formula  space group  case  functional  figure of merit zT at 900 K and optimal hole doping, with κ_l scaled from its 300 K value
orthorhombic Y3AlTe4Se2  #36  temperature: 900, bands: hse06, carriers: holes, doping: 19  derived from AMSET without the carriers' screening of phonons (r2SCAN's bands fitted to HSE06's, with spin-orbit coupling), and from the phonons' Boltzmann equation (r2SCAN+rVV10)  0.63